InZn$_{5}$Sr$_{2}$ in Cmcm by r²SCAN (remark: metallic, and in good metals electrons carry most of the heat) => bulk over shear modulus 1.91, longitudinal sound speed 3.76 km/s, transverse sound speed 2.09 km/s, mean sound speed 2.33 km/s, Debye temperature 245 K, minimum lattice thermal conductivity 0.55 W/(m K)
BaSiO$_{3}$ in P$\bar{1}$ by r²SCAN => bulk over shear modulus 2.65, longitudinal sound speed 4.77 km/s, transverse sound speed 2.39 km/s, mean sound speed 2.68 km/s, Debye temperature 315 K, minimum lattice thermal conductivity 0.83 W/(m K)
Al$_{2}$GaScS$_{6}$ in C2/c by r²SCAN => bulk over shear modulus 2.53, longitudinal sound speed 6.23 km/s, transverse sound speed 3.17 km/s, mean sound speed 3.56 km/s, Debye temperature 388 K, minimum lattice thermal conductivity 0.94 W/(m K)
Al$_{4}$Sr$_{5}$ in C2/m by r²SCAN (remark: metallic, and in good metals electrons carry most of the heat) => bulk over shear modulus 1.76, longitudinal sound speed 3.95 km/s, transverse sound speed 2.25 km/s, mean sound speed 2.50 km/s, Debye temperature 227 K, minimum lattice thermal conductivity 0.44 W/(m K)
AuCuTi$_{4}$ in P4/mmm by r²SCAN (remark: metallic, and in good metals electrons carry most of the heat) => bulk over shear modulus 2.39, longitudinal sound speed 5.31 km/s, transverse sound speed 2.75 km/s, mean sound speed 3.08 km/s, Debye temperature 363 K, minimum lattice thermal conductivity 0.94 W/(m K)
Al$_{4}$GaMg in Cmmm by r²SCAN (remark: metallic, and in good metals electrons carry most of the heat) => bulk over shear modulus 2.23, longitudinal sound speed 5.97 km/s, transverse sound speed 3.16 km/s, mean sound speed 3.53 km/s, Debye temperature 410 K, minimum lattice thermal conductivity 1.0 W/(m K)
α-Sn by r²SCAN => bulk over shear modulus 1.67, longitudinal sound speed 3.72 km/s, transverse sound speed 2.15 km/s, mean sound speed 2.39 km/s, Debye temperature 216 K, minimum lattice thermal conductivity 0.41 W/(m K); vs measured: Debye temperature = 210 K (gray); Sn (I41/amd): longitudinal speed of sound = 3.32 km/s (293 K, isotropic solid), transverse speed of sound = 1670 m/s, or 1.67 km/s (298 K, rolled)
ZnFe$_{2}$Hf$_{2}$ in Immm by r²SCAN (remark: metallic, and in good metals electrons carry most of the heat) => bulk over shear modulus 2.43, longitudinal sound speed 4.27 km/s, transverse sound speed 2.20 km/s, mean sound speed 2.46 km/s, Debye temperature 291 K, minimum lattice thermal conductivity 0.76 W/(m K)
ordered ZrSb$_{0.25}$As$_{0.5}$P$_{0.25}$ in P$\bar{6}$m2 by r²SCAN (remark: metallic, and in good metals electrons carry most of the heat) => bulk over shear modulus 1.78, longitudinal sound speed 5.70 km/s, transverse sound speed 3.23 km/s, mean sound speed 3.60 km/s, Debye temperature 388 K, minimum lattice thermal conductivity 0.89 W/(m K)
Sn$_{3}$Se$_{4}$ in R$\bar{3}$m by r2SCAN+rVV10 (remark: metallic, and in good metals electrons carry most of the heat) => bulk over shear modulus 2.73, longitudinal sound speed 3.09 km/s, transverse sound speed 1.53 km/s, mean sound speed 1.72 km/s, Debye temperature 172 K, minimum lattice thermal conductivity 0.39 W/(m K)
MnNa$_{5}$O$_{4}$ in Pmn2$_{1}$ by r2SCAN+U => bulk over shear modulus 1.92, longitudinal sound speed 5.88 km/s, transverse sound speed 3.26 km/s, mean sound speed 3.63 km/s, Debye temperature 456 K, minimum lattice thermal conductivity 1.2 W/(m K)
Pt$_{4}$PdMg$_{5}$ in P4/mmm by r²SCAN (remark: metallic, and in good metals electrons carry most of the heat) => bulk over shear modulus 2.08, longitudinal sound speed 4.45 km/s, transverse sound speed 2.41 km/s, mean sound speed 2.69 km/s, Debye temperature 321 K, minimum lattice thermal conductivity 0.83 W/(m K)
Pt$_{3}$PdFe$_{4}$ in Pmmm by r²SCAN (remark: metallic, and in good metals electrons carry most of the heat) => bulk over shear modulus 2.48, longitudinal sound speed 4.82 km/s, transverse sound speed 2.47 km/s, mean sound speed 2.77 km/s, Debye temperature 343 K, minimum lattice thermal conductivity 0.94 W/(m K)
Ga$_{2}$YbSe$_{4}$ in Cccm by r2SCAN+rVV10 => bulk over shear modulus 1.72, longitudinal sound speed 3.52 km/s, transverse sound speed 2.01 km/s, mean sound speed 2.24 km/s, Debye temperature 230 K, minimum lattice thermal conductivity 0.50 W/(m K)
MoWTa in I4mm by r²SCAN (remark: metallic, and in good metals electrons carry most of the heat) => bulk over shear modulus 2.14, longitudinal sound speed 5.28 km/s, transverse sound speed 2.83 km/s, mean sound speed 3.16 km/s, Debye temperature 371 K, minimum lattice thermal conductivity 0.94 W/(m K)
Mg$_{2}$CuO$_{3}$ in C2/m by r²SCAN => bulk over shear modulus 1.56, longitudinal sound speed 7.81 km/s, transverse sound speed 4.59 km/s, mean sound speed 5.08 km/s, Debye temperature 716 K, minimum lattice thermal conductivity 2.1 W/(m K)